rhombohedral calcium niobium oxide Ca$_9$Nb$_7$O$_{24}$ [R-3, No. 148], double counting: following, bands: pbesol, kelvin: 600
functional: PBEsol+DMFT at 600 K
magnetic-ion contribution to the states at the poorer edge of the DMFT gap (0 if there is no gap or a wide band sets it): 0.00 %

rhombohedral Nb$_3$V$_2$Mn$_7$ intermetallic [R3m, No. 160], double counting: fixed, bands: r2scan, kelvin: 600
functional: r²SCAN+DMFT at 600 K with a fixed double counting
magnetic-ion contribution to the states at the poorer edge of the DMFT gap (0 if there is no gap or a wide band sets it): 0.00 %

orthorhombic nickel palladium selenide NiPd$_2$Se [Cmcm, No. 63], double counting: fixed, bands: pbesol, kelvin: 600
functional: PBEsol+DMFT at 600 K with no U on the anions and a fixed double counting
magnetic-ion contribution to the states at the poorer edge of the DMFT gap (0 if there is no gap or a wide band sets it): 0.00 %

tetragonal TcMn$_2$Os intermetallic [P4/mmm, No. 123], double counting: fixed, kelvin: 600
functional: PBEsol+DMFT at 600 K with a fixed double counting
magnetic-ion contribution to the states at the poorer edge of the DMFT gap (0 if there is no gap or a wide band sets it): 0.00 %

tetragonal barium ruthenium oxide Ba$_3$Ru$_2$O$_7$ [I4/mmm, No. 139], j: 0.2, double counting: following, bands: r2scan, kelvin: 600
functional: r²SCAN+DMFT at 600 K with J = 0.2 eV
magnetic-ion contribution to the states at the poorer edge of the DMFT gap (0 if there is no gap or a wide band sets it): 0.00 %

VPdSi [Pnma], double counting: fixed, bands: r2scan, kelvin: 600
functional: r²SCAN+DMFT at 600 K with a fixed double counting
magnetic-ion contribution to the states at the poorer edge of the DMFT gap (0 if there is no gap or a wide band sets it): 0.00 %

CuGaCr4Se8 [F-43m]
functional: PBEsol+DMFT at 600 K with a fixed double counting
magnetic-ion contribution to the states at the poorer edge of the DMFT gap (0 if there is no gap or a wide band sets it): 30 %

FeRhGa2 [I4/mmm], double counting: fixed, bands: r2scan, kelvin: 600
functional: r²SCAN+DMFT at 600 K with a fixed double counting
magnetic-ion contribution to the states at the poorer edge of the DMFT gap (0 if there is no gap or a wide band sets it): 0.00 %